compound, space group, system, functional, remark, result, experiment
face-centered cubic Pd, -, -, r²SCAN, -, density of states within about 0.2 eV of the Fermi energy 2.058 states/eV per atom; average electron speed at the Fermi level 2.904 10⁵ m/s, -
hexagonal Ag2BaO2, P6/mmm, -, r2SCAN+rVV10, -, volume 17.4 Å^3/atom, -
rutile-type IrO2, -, at 6 GPa, GGA-PBEsol, -, a 4.448 Å; length of lattice vector c 3.155 Å; D_calc 11.93 g/cm^3; nearest-neighbor distance averaged over all atoms 1.945 Å; minimum distance from O to its nearest neighbors 1.945 Å; longest O–neighbour distance in the first coordination sphere 1.982 Å, "IrO2 (P42/mnm) at ambient pressure: density = 11.7 g/cm³; IrO2 (rutile, P42/mnm) at ambient pressure: a = 4.49, c = 3.14 Å"
LuZnGaO4, P2/m, -, r²SCAN, -, hole effective mass in the heaviest direction 9.05 m0; energy separation between the highest and second-highest valence bands at the VBM k-point 0.45 eV; minimum interband spacing to the next-higher band over near-edge electron states 2.40 eV; minimum VB1–VB2 splitting over states near the VBM 0.11 eV; magnitude of the exchange splitting of the conduction band edge 0.00 eV; energy separation between the VBM and the opposite-spin valence band edge 0.00 eV, -
tetragonal CrO6SbSr2, I4/m, -, "PBEsol+DMFT at 600 K, paramagnetic", -, "largest equal-time local moment ⟨m_z²⟩^(1/2) from dynamical mean-field theory (DMFT) 3.07 μB; maximum single-axis long-lived local moment of the paramagnetic phase from DMFT 2.9 μB; Eg (DMFT, paramagnetic) 2.2 eV", -
LaTaO3(TeO3), P21/m, -, GGA-PBE, -, D_calc 5.43 g/cm^3; decomposition energy (negative if stable) 63 meV atom⁻¹; atomization energy per atom 6.16 eV/atom, -
monoclinic Al2Mg2N4Sr, Cm, -, HSE06, -, calculated direct band gap 3.81 eV, -
tetragonal N4RuZr3, I4/mmm, -, GGA-PBEsol, -, wavenumber of the lowest-lying optical phonon at the Brillouin zone centre (negative if imaginary) -120.8 cm⁻¹, -
GaBP2, P3m1, +3.6% biaxial strain in the (0001) plane, HSE06@PBE, -, calculated smallest direct gap 1.427 eV, -
hexagonal Au5Ga, P63/mcm, -, r²SCAN, -, volume 17.3 Å^3/atom, -
tetragonal ordered Ga0.5Al0.5P, P-4m2, -, GGA-PBEsol, -, volume 20.3 Å^3/atom, -
(CH3)(SiH3)NH on a Si–Ge dimer of Si(100) at +1% strain, -, -, PySCF (PBE0-D3), -, E_bind (molecular adsorption) 1.53 eV; H-transfer barrier 0.723 eV; binding energy of the dissociated molecule 2.56 eV; dissociation exothermicity 1.03 eV, -
SnGe, F-43m, -1.6% biaxial strain in the (001) plane, r²SCAN, -, D_calc 5.630 g/cm^3; nearest-neighbor distance averaged over all atoms 2.637 Å; minimum distance from Sn to its nearest neighbors 2.637 Å; longest Sn–neighbour distance in the first coordination sphere 2.637 Å; lattice strain Δd/d0 of the (001) planes 1.344 %, -
rhombohedral Fe5Hf2Zr, R-3m, -, r²SCAN, -, D_calc 9.98 g/cm^3; decomposition energy (negative if stable) 53 meV atom⁻¹; atomization energy per atom 5.39 eV/atom; total DOS at the Fermi energy 0.60 per eV per atom, -
monoclinic Cl4NbO4Re, Cm, -, r2SCAN+rVV10, -, layer exfoliation energy 11.7 meV/Å^2; monolayer electron affinity 6.16 eV, -
rhombohedral AlGaS3, R32, -, LDA, -, directionally averaged hole effective mass (harmonic mean) 0.574 m0; Hill-averaged shear modulus GH 46.08 GPa; Young's modulus (Voigt–Reuss–Hill average) 120.3 GPa; C11 176.0 GPa; C12 78.83 GPa, -
tetragonal Al2Ba3Cd4Zn6, I4/mmm, -, r²SCAN, -, D_calc 6.04 g/cm^3; decomposition energy (negative if stable) 41 meV atom⁻¹; atomization energy per atom 2.01 eV/atom; total DOS at the Fermi energy 0.55 per eV per atom, -
CaCrSe4, I41/amd, -, GGA-PBEsol, -, wavenumber of the lowest-lying optical phonon at the Brillouin zone centre (negative if imaginary) -36.29 cm⁻¹, -
orthorhombic NbNi2ScSi2, Pmn21, -, r²SCAN, -, formation energy -0.81 eV/atom, -
VClF, I41md, -, r2SCAN+U, -, D_calc 3.13 g/cm^3; decomposition energy (negative if stable) 110 meV atom⁻¹, -
B2 TiZn, Pm-3m, -, GGA-PBE, doubtful: it includes the strain energy of another functional's geometry, formation energy -0.19 eV/atom, -
Heusler Co2NbSn, -, -, PBEsol+DMFT at 600 K with a fixed double counting, -, "smaller of the magnetic-ion shares of the valence and conduction band edge states in DMFT, taken as 0 when no gap exists or a wide band sets it 0.0 %; average long-lived magnetic moment of the Co atoms from DMFT 0.6 μB", -
rhombohedral ordered Cs0.5Li0.5Bi, R-3m, -, r²SCAN, -, volume 42.4 Å^3/atom, -
L12 Al3Sc, -, +2.4% biaxial strain in the (111) plane, GGA-PBEsol, -, volume 17.5 Å^3/atom, -
tetragonal GaNb5Zr2, P4/mmm, -, GGA-PBE, -, net magnetic moment μ 0.00 μB/atom, -
tetragonal CoCr5S8, I-4m2, -, r²SCAN, -, D_calc 3.85 g/cm^3; atomization energy per atom 4.23 eV/atom, -
Ti3Nb7Ge6, P-62m, -, r²SCAN, -, D_calc 7.58 g/cm^3; decomposition energy (negative if stable) 61 meV atom⁻¹; atomization energy per atom 5.70 eV/atom; total DOS at the Fermi energy 0.59 per eV per atom, -
tetragonal CuTi, P4/mmm, on the lattice of TiAl, PW91, doubtful, maximum spin magnetic moment on a single atom 0.000 μB, -
YScS3, Pnma, -, HSE06, -, calculated direct band gap 2.95 eV, -
orthorhombic MnNiSc, Imma, -, r²SCAN, -, largest site-resolved magnetic moment 3.29 μB; magnetization 0.78 T; absolute value of the spin polarization at EF 38 %; energy advantage of parallel spin alignment over the best alternative arrangement 37 meV per magnetic atom, -
monoclinic LiLu5S8, C2/m, -, r²SCAN, -, calculated bandgap 1.64 eV, -
cubic Li2O, Fm-3m, -, GGA-PBEsol, -, electron effective mass 0.51 m0, -